r²SCAN gives Ti4Ga3 intermetallic (space group P6/mmm) a plasma energy of 3.79 eV, a root-mean-square Fermi velocity of 4.82 ×10⁵ m/s, a ρλ of 17.4 ×10⁻¹⁶ Ω m², a plasma frequency along the direction where it is lowest of 3.07 eV, a Drude plasma energy (maximum over directions) of 4.93 eV and a ρ_0λ along the best axis of 10.7 ×10⁻¹⁶ Ω m². r²SCAN gives CuRhVS4 (copper rhodium vanadium sulfide) (space group Imma) a plasma energy of 1.83 eV, a root-mean-square Fermi velocity of 2.33 ×10⁵ m/s, a ρλ of 36.4 ×10⁻¹⁶ Ω m², a plasma frequency along the direction where it is lowest of 1.48 eV, a Drude plasma energy (maximum over directions) of 2.00 eV and a ρ_0λ along the best axis of 31.1 ×10⁻¹⁶ Ω m². r²SCAN predicts that Ca2AgAu3 intermetallic (space group Cm) has a plasma energy of 4.85 eV, a root-mean-square Fermi velocity of 8.15 ×10⁵ m/s, a ρλ of 17.9 ×10⁻¹⁶ Ω m², a plasma frequency along the direction where it is lowest of 4.33 eV, a Drude plasma energy (maximum over directions) of 5.45 eV and a ρ_0λ along the best axis of 14.0 ×10⁻¹⁶ Ω m². r²SCAN predicts that Sr6MgPd intermetallic (space group Amm2) has a plasma energy of 2.12 eV, a root-mean-square Fermi velocity of 3.27 ×10⁵ m/s, a ρλ of 38.2 ×10⁻¹⁶ Ω m², a plasma frequency along the direction where it is lowest of 1.88 eV, a Drude plasma energy (maximum over directions) of 2.34 eV and a ρ_0λ along the best axis of 32.2 ×10⁻¹⁶ Ω m². r²SCAN gives V3PtBe8 intermetallic (space group P3m1) a plasma energy of 1.51 eV, a root-mean-square Fermi velocity of 1.55 ×10⁵ m/s, a ρλ of 37.1 ×10⁻¹⁶ Ω m², a plasma frequency along the direction where it is lowest of 1.44 eV, a Drude plasma energy (maximum over directions) of 1.55 eV and a ρ_0λ along the best axis of 36.9 ×10⁻¹⁶ Ω m². r²SCAN gives HfZr2Si2 (hafnium zirconium silicide) (space group P4/mbm) a plasma energy of 3.38 eV, a root-mean-square Fermi velocity of 3.36 ×10⁵ m/s, a ρλ of 15.1 ×10⁻¹⁶ Ω m², a plasma frequency along the direction where it is lowest of 3.10 eV, a Drude plasma energy (maximum over directions) of 3.86 eV and a ρ_0λ along the best axis of 11.7 ×10⁻¹⁶ Ω m². r²SCAN gives CoNi2Pt8 intermetallic (space group C2/m) a plasma energy of 3.93 eV, a root-mean-square Fermi velocity of 2.98 ×10⁵ m/s, a ρλ of 11.4 ×10⁻¹⁶ Ω m², a plasma frequency along the direction where it is lowest of 3.51 eV, a Drude plasma energy (maximum over directions) of 4.19 eV and a ρ_0λ along the best axis of 9.05 ×10⁻¹⁶ Ω m². r²SCAN predicts that YMn2C2 (yttrium manganese carbide) (space group Fddd) has a plasma energy of 2.00 eV, a root-mean-square Fermi velocity of 2.22 ×10⁵ m/s, a ρλ of 29.8 ×10⁻¹⁶ Ω m², a plasma frequency along the direction where it is lowest of 1.83 eV, a Drude plasma energy (maximum over directions) of 2.14 eV and a ρ_0λ along the best axis of 27.5 ×10⁻¹⁶ Ω m². r²SCAN gives PtCu2Al6 intermetallic (space group Immm) a plasma energy of 7.28 eV, a root-mean-square Fermi velocity of 10.3 ×10⁵ m/s, a ρλ of 9.92 ×10⁻¹⁶ Ω m², a plasma frequency along the direction where it is lowest of 6.99 eV, a Drude plasma energy (maximum over directions) of 7.64 eV and a ρ_0λ along the best axis of 8.92 ×10⁻¹⁶ Ω m². r2SCAN+rVV10 gives Cu2NiTe3 (copper nickel telluride) (space group P21/m) a plasma energy of 3.60 eV, a root-mean-square Fermi velocity of 4.03 ×10⁵ m/s, a ρλ of 16.6 ×10⁻¹⁶ Ω m², a plasma frequency along the direction where it is lowest of 2.09 eV, a Drude plasma energy (maximum over directions) of 4.73 eV and a ρ_0λ along the best axis of 10.7 ×10⁻¹⁶ Ω m². r²SCAN gives LaPd4Ga2Al (space group R-3m) a plasma energy of 5.30 eV, a root-mean-square Fermi velocity of 6.21 ×10⁵ m/s, a ρλ of 11.7 ×10⁻¹⁶ Ω m², a plasma frequency along the direction where it is lowest of 3.75 eV, a Drude plasma energy (maximum over directions) of 5.92 eV and a ρ_0λ along the best axis of 9.33 ×10⁻¹⁶ Ω m². r2SCAN+rVV10 predicts that La6RuIr2Cl3 (lanthanum ruthenium iridium chloride) (space group C2/m) has a plasma energy of 2.49 eV, a root-mean-square Fermi velocity of 4.39 ×10⁵ m/s, a ρλ of 37.2 ×10⁻¹⁶ Ω m², a plasma frequency along the direction where it is lowest of 0.74 eV, a Drude plasma energy (maximum over directions) of 3.06 eV and a ρ_0λ along the best axis of 25.3 ×10⁻¹⁶ Ω m². r²SCAN gives BaSr5Ga4 (space group C2/m) a plasma energy of 2.14 eV, a root-mean-square Fermi velocity of 2.98 ×10⁵ m/s, a ρλ of 36.7 ×10⁻¹⁶ Ω m², a plasma frequency along the direction where it is lowest of 1.67 eV, a Drude plasma energy (maximum over directions) of 2.65 eV and a ρ_0λ along the best axis of 26.1 ×10⁻¹⁶ Ω m². r²SCAN gives Pd3Bi2Se (palladium bismuth selenide) (space group C2/c) a plasma energy of 3.46 eV, a root-mean-square Fermi velocity of 5.08 ×10⁵ m/s, a ρλ of 22.1 ×10⁻¹⁶ Ω m², a plasma frequency along the direction where it is lowest of 2.60 eV, a Drude plasma energy (maximum over directions) of 4.19 eV and a ρ_0λ along the best axis of 16.3 ×10⁻¹⁶ Ω m². r²SCAN predicts that Sr2Rh3Cu (space group R-3m) has a plasma energy of 3.24 eV, a root-mean-square Fermi velocity of 3.56 ×10⁵ m/s, a ρλ of 20.0 ×10⁻¹⁶ Ω m², a plasma frequency along the direction where it is lowest of 1.02 eV, a Drude plasma energy (maximum over directions) of 3.91 eV and a ρ_0λ along the best axis of 13.9 ×10⁻¹⁶ Ω m². r²SCAN gives Ca2LaCu4Si4 (calcium lanthanum copper silicide) (space group Immm) a plasma energy of 4.24 eV, a root-mean-square Fermi velocity of 5.56 ×10⁵ m/s, a ρλ of 16.0 ×10⁻¹⁶ Ω m², a plasma frequency along the direction where it is lowest of 4.08 eV, a Drude plasma energy (maximum over directions) of 4.50 eV and a ρ_0λ along the best axis of 14.2 ×10⁻¹⁶ Ω m².